| Formula | Space group | Method | Result |
|---|---|---|---|
| Cu$_{2}$MgSiSe$_{2}$S$_{2}$ | No. 42 | r²SCAN | EFG tensor eigenvalue V$_{zz}$ for Cu 1.89 ×10²¹ V/m²; EFG asymmetry parameter η at the Cu site 0.15; magnitude of the Cu quadrupole coupling constant 10.1 MHz; highest Cu NQR frequency 5.05 MHz; EFG tensor eigenvalue V$_{zz}$ for Mg 1.22 ×10²¹ V/m²; EFG asymmetry parameter η at the Mg site 0.46 |
| CsScMo$_{2}$O$_{8}$ (cesium scandium molybdate) | No. 164 | r²SCAN | EFG tensor eigenvalue V$_{zz}$ for Cs -4.41 ×10²¹ V/m²; EFG asymmetry parameter η at the Cs site 0.00; magnitude of the Cs quadrupole coupling constant 0.366 MHz; highest Cs NQR frequency 0.078 MHz; EFG tensor eigenvalue V$_{zz}$ for Sc -0.66 ×10²¹ V/m²; EFG asymmetry parameter η at the Sc site 0.00 |
| Sc2MgZnGa2 | P-6m2 | r²SCAN | EFG tensor eigenvalue V$_{zz}$ for Sc -2.87 ×10²¹ V/m²; EFG asymmetry parameter η at the Sc site 0.00; magnitude of the Sc quadrupole coupling constant 15.3 MHz; highest Sc NQR frequency 3.27 MHz; EFG tensor eigenvalue V$_{zz}$ for Mg 2.12 ×10²¹ V/m²; EFG asymmetry parameter η at the Mg site 0.00 |
| Sc$_{2}$Zr | No. 15 | r²SCAN | EFG tensor eigenvalue V$_{zz}$ for Sc 2.04 ×10²¹ V/m²; EFG asymmetry parameter η at the Sc site 0.14; magnitude of the Sc quadrupole coupling constant 10.9 MHz; highest Sc NQR frequency 2.32 MHz; EFG tensor eigenvalue V$_{zz}$ for Zr 3.86 ×10²¹ V/m²; EFG asymmetry parameter η at the Zr site 0.52 |
| Cs$_{3}$LiPa$_{3}$Se$_{8}$ | No. 166 | r2SCAN+rVV10 | EFG tensor eigenvalue V$_{zz}$ for Cs -11.8 ×10²¹ V/m²; EFG asymmetry parameter η at the Cs site 0.74; magnitude of the Cs quadrupole coupling constant 0.982 MHz; highest Cs NQR frequency 0.198 MHz; EFG tensor eigenvalue V$_{zz}$ for Li 0.027 ×10²¹ V/m²; EFG asymmetry parameter η at the Li site 0.00 |
| LiCdSbF$_{6}$ | No. 149 | r²SCAN | EFG tensor eigenvalue V$_{zz}$ for Li -0.059 ×10²¹ V/m²; EFG asymmetry parameter η at the Li site 0.00; magnitude of the Li quadrupole coupling constant 0.057 MHz; highest Li NQR frequency 0.028 MHz; EFG tensor eigenvalue V$_{zz}$ for Cd 3.67 ×10²¹ V/m²; EFG asymmetry parameter η at the Cd site 0.00 |
| ZrCo$_{2}$Pt | No. 123 | r²SCAN | EFG tensor eigenvalue V$_{zz}$ for Zr 2.08 ×10²¹ V/m²; EFG asymmetry parameter η at the Zr site 0.00; magnitude of the Zr quadrupole coupling constant 8.83 MHz; highest Zr NQR frequency 2.65 MHz; EFG tensor eigenvalue V$_{zz}$ for Co 4.68 ×10²¹ V/m² |
| Sc$_{3}$GaO$_{6}$ | No. 36 | r²SCAN | EFG tensor eigenvalue V$_{zz}$ for Ga -6.06 ×10²¹ V/m²; EFG asymmetry parameter η at the Ga site 0.24; magnitude of the Ga quadrupole coupling constant 25.0 MHz; highest Ga NQR frequency 12.6 MHz |
| Ca$_{3}$CuRhO$_{6}$ | No. 15 | r²SCAN | EFG tensor eigenvalue V$_{zz}$ for Cu -6.42 ×10²¹ V/m²; EFG asymmetry parameter η at the Cu site 0.22; magnitude of the Cu quadrupole coupling constant 34.1 MHz; highest Cu NQR frequency 17.2 MHz; EFG tensor eigenvalue V$_{zz}$ for Rh -13.3 ×10²¹ V/m²; EFG asymmetry parameter η at the Rh site 0.40 |
| KLiPdF$_{5}$ | No. 15 | r²SCAN | EFG tensor eigenvalue V$_{zz}$ for K 2.87 ×10²¹ V/m²; EFG asymmetry parameter η at the K site 0.29; magnitude of the K quadrupole coupling constant 4.18 MHz; highest K NQR frequency 2.12 MHz; EFG tensor eigenvalue V$_{zz}$ for Li -0.073 ×10²¹ V/m²; EFG asymmetry parameter η at the Li site 0.36 |
| Sc$_{4}$NiIrCu$_{2}$ | No. 166 | r²SCAN | EFG tensor eigenvalue V$_{zz}$ for Cu -0.33 ×10²¹ V/m²; EFG asymmetry parameter η at the Cu site 0.00; magnitude of the Cu quadrupole coupling constant 1.76 MHz; highest Cu NQR frequency 0.880 MHz |
| CaIr | No. 194 | r²SCAN | EFG tensor eigenvalue V$_{zz}$ for Ca 2.87 ×10²¹ V/m²; EFG asymmetry parameter η at the Ca site 0.00; magnitude of the Ca quadrupole coupling constant 2.84 MHz; highest Ca NQR frequency 0.608 MHz |
| C$_{32}$H$_{32}$CuN$_{2}$O$_{10}$ | No. 2 | r2SCAN+rVV10 | EFG tensor eigenvalue V$_{zz}$ for N -5.68 ×10²¹ V/m²; EFG asymmetry parameter η at the N site 0.13; magnitude of the N quadrupole coupling constant 2.81 MHz; highest N NQR frequency 2.20 MHz; EFG tensor eigenvalue V$_{zz}$ for Cu -5.50 ×10²¹ V/m²; EFG asymmetry parameter η at the Cu site 0.37 |
| Mo$_{6}$GaAl | No. 200 | r²SCAN | EFG tensor eigenvalue V$_{zz}$ for Mo 9.64 ×10²¹ V/m²; EFG asymmetry parameter η at the Mo site 0.23; magnitude of the Mo quadrupole coupling constant 5.13 MHz; highest Mo NQR frequency 1.52 MHz; EFG tensor eigenvalue V$_{zz}$ for Ga 0.00 ×10²¹ V/m²; EFG tensor eigenvalue V$_{zz}$ for Al 0.00 ×10²¹ V/m² |
| Sc5Co4Zn | P4/mmm | r²SCAN | EFG tensor eigenvalue V$_{zz}$ for Zn -2.47 ×10²¹ V/m²; EFG asymmetry parameter η at the Zn site 0.00; magnitude of the Zn quadrupole coupling constant 7.30 MHz; highest Zn NQR frequency 2.19 MHz |
| Cs$_{2}$Np$_{2}$S$_{5}$ | No. 64 | r2SCAN+rVV10 | EFG tensor eigenvalue V$_{zz}$ for Cs -11.2 ×10²¹ V/m²; EFG asymmetry parameter η at the Cs site 0.47; magnitude of the Cs quadrupole coupling constant 0.925 MHz; highest Cs NQR frequency 0.194 MHz |